AuCa7Sr8O16 (P-1, No. 2) by r²SCAN0 => unit cell volume (32 atoms) 493.4 Å³, volume per atom 15.42 Å³
Ca3C3Te (P-6m2, No. 187) by r²SCAN+rVV10 => unit cell volume (Z = 1) 141.5 Å³